[MACE-MPA-0 (machine-learned potential)] AlGaCu2S4 [I-4]: unit cell volume = 303.8 Å³, number of formula units Z = 2, volume per atom = 18.99 Å³
[DFT (r2SCAN)] ordered Na0.5Li0.5BaF3 [Fm-3m]: unit cell volume = 542.8 Å³, number of atoms in the cell = 40
[hybrid DFT (HSE06)] ZrO2 (zirconia) [P4_2/nmc]: unit cell volume (Z = 2) = 66.96 Å³, volume per atom = 11.16 Å³
[DFT (PBEsol)] NbRuO4 [I-4m2]: unit cell volume (Z = 2) = 140.9 Å³
[SevenNet-0 (machine-learned potential)] V2CGe [R-3m]: unit cell volume (hexagonal axes) = 144.1 Å³, number of atoms in the cell = 12
[DFT (r2SCAN)] Ni2KGeP [Cm]: unit cell volume (Z = 2) = 200.2 Å³, volume per atom = 20.02 Å³
[DFT (r2SCAN)] Sn6Cu3Ir8Zr7Sc3Li4Sb4 [Pm]: unit cell volume (Z = 1) = 648.6 Å³
[DFT (r2SCAN)] B11 AuTi: unit cell volume = 67.43 Å³, number of atoms in the cell = 4
[DFT (r2SCAN)] Ti2V2TaSi10 [I4/mmm]: unit cell volume (30 atoms) = 407.5 Å³
[DFT (r2SCAN)] Sc2AuAgO4 [P-6m2]: unit cell volume (Z = 1) = 110.3 Å³, volume per atom = 13.79 Å³
[DFT (PBEsol)] TiNbGe2Si2 [C2]: unit cell volume = 178.6 Å³, number of atoms in the cell = 12, volume per atom = 14.88 Å³
[DFT (r2SCAN)] Ti3HfC3N [R3m]: unit cell volume (hexagonal axes) = 253.9 Å³, number of formula units Z = 3
[PET-OMat-S (machine-learned potential)] Ag2In [P63/mmc]: unit cell volume = 118.9 Å³, number of atoms in the cell = 6, volume per atom = 19.82 Å³
[SevenNet-l3i5 (machine-learned potential)] KLa5S8 [I-4]: unit cell volume (Z = 2) = 684.3 Å³
[DFT (PBEsol)] Re2Ba6N6O [R-3]: unit cell volume (hexagonal axes) = 959.4 Å³, number of atoms in the cell = 45, volume per atom = 21.32 Å³
[DFT (PBE)] Ta [Im-3m]: unit cell volume (2 atoms) = 36.39 Å³, volume per atom = 18.19 Å³
[DFT (r2SCAN)] CaGa2P2O7 [R32]: unit cell volume (hexagonal axes) = 532.5 Å³, number of atoms in the cell = 36, volume per atom = 14.79 Å³
[hybrid DFT (HSE06)] Co2RbF6 [F-43m]: unit cell volume (Z = 4) = 513.0 Å³
[DFT (PBEsol)] ZrHfCAs [P3m1]: unit cell volume = 63.15 Å³, number of formula units Z = 1, volume per atom = 15.79 Å³
[r2SCAN+rVV10] MoNbZrS5 [Cmc2_1]: unit cell volume (Z = 8) = 1231 Å³
[DFT (PBEsol)] Mg2Pb2S3Se [Cmm2]: unit cell volume (16 atoms) = 463.7 Å³
[DFT (PBEsol)] Sc3BPb [Pm-3m]: unit cell volume = 99.30 Å³, number of atoms in the cell = 5, volume per atom = 19.86 Å³
[r2SCAN+rVV10] Li6V2O7 [P-1]: unit cell volume (15 atoms) = 131.8 Å³
[PET-MAD-S 1.6 (machine-learned potential)] Al2InBP4 [P3m1]: unit cell volume (Z = 1) = 156.7 Å³, volume per atom = 19.58 Å³